We ran r²SCAN+rVV10 on In₅GaAsPSb₄ in Cm, No. 8 and found that its cell volume (Z = 2) is 739.8 Å³ and its volume per atom is 30.82 Å³.
We ran DFT (r2SCAN) on Sc5PtZn4 in P4/mmm and found that its cell volume V is 183.0 Å³ and its number of formula units Z is 1.
When hafnium pentatelluride in Cmcm, No. 63 is calculated with MACE-MPA-0+D3(BJ) (machine-learned potential), the volume of the unit cell (24 atoms) is 778.5 Å³.
We ran r²SCAN+rVV10 on Pd₂Sn₂SeS₅ in Cm, No. 8 and found that its unit cell volume is 478.1 Å³ and its number of formula units Z is 2.
We ran r²SCAN+D3(BJ) on C₂H₄N₂Te₂ in P2₁/c, No. 14 and found that its cell volume V is 319.1 Å³ and its number of formula units Z is 2.
We ran vdW-DF-C09 on Sr₂PtAuIn₁₂ in I4/mmm, No. 139 and found that its conventional cell volume is 838.0 Å³, its number of atoms in the cell is 32 and its volume per atom is 26.19 Å³.
When NaHS in P21/m is calculated with AM05, the cell volume V is 103.4 Å³ and the number of atoms in the cell is 6.
When Zr₂HfWN₄ in C2/m, No. 12 is calculated with DFT (r2SCAN), the cell volume V is 183.2 Å³ and the number of formula units Z is 2.
We ran r²SCAN+D4 on arsenic triselenide in R3̄m, No. 166 and found that its unit cell volume (hexagonal axes, 15 atoms) is 348.2 Å³.
We ran DFT (r2SCAN) on Sc3Al8Ge in C2/m and found that its unit cell volume is 408.5 Å³ and its number of formula units Z is 2.
We ran MACE-MPA-0 (machine-learned potential) on beta-Cu2HgI4 in I-42m and found that its unit cell volume (Z = 2) is 495.3 Å³ and its volume per atom is 35.38 Å³.
We ran SevenNet-l3i5 (machine-learned potential) on FeIr₂Pd in R3̄m, No. 166 and found that its cell volume (hexagonal axes, Z = 3) is 167.7 Å³.
When ErMn₂Ge₂ in I4/mmm, No. 139 is calculated with DFT (r2SCAN) (remark: doubtful), the cell volume V (Z = 2) is 185.1 Å³.
When Mg₂CdZn₃O₆ in Pmmm, No. 47 is calculated with DFT (PBEsol), the volume of the unit cell is 123.2 Å³ and the number of formula units Z is 1.
We ran GFN1-xTB (tight binding) on Pt₇Au in Fm3̄m, No. 225 and found that its cell volume is 553.1 Å³ and its number of formula units Z is 4.
When VGaO₂F₂ in C2/c, No. 15 is calculated with PBE+U, the volume of the conventional unit cell (Z = 4) is 304.1 Å³.
When Cs2ThCl4IBr in Cm is calculated with SCAN+rVV10, the cell volume V (Z = 2) is 651.5 Å³.
We ran PET-OMat-S (machine-learned potential) on AlIn4Sb3As2 in R3m and found that its unit cell volume (hexagonal axes, 30 atoms) is 973.0 Å³.
When potassium niobate in Pm3̄m, No. 221 is calculated with B3LYP, the unit cell volume is 64.70 Å³ and the number of formula units Z is 1.
When Hg₂PbSSe₂ in P3m1, No. 156 is calculated with HISS, the unit cell volume is 370.0 Å³, the number of formula units Z is 2 and the volume per atom is 30.83 Å³.
When stannite BeCu₂SnS₄ is calculated with HSE12, the unit cell volume is 294.4 Å³, the number of formula units Z is 2 and the volume per atom is 18.40 Å³.
When Hg₂STe in I4̄2d, No. 122 is calculated with PET-MAD-S 1.6 (machine-learned potential), the cell volume is 487.5 Å³ and the number of formula units Z is 4.
When Ba₈Y₄CuMo₃O₂₄ in I4/m, No. 87 is calculated with r²SCAN+U+rVV10, the conventional cell volume (Z = 2) is 1179 Å³.
When Hf3Ni2Si3 in Cmcm is calculated with PET-OMat-S (machine-learned potential), the cell volume V (32 atoms) is 488.3 Å³ and the volume per atom is 15.26 Å³.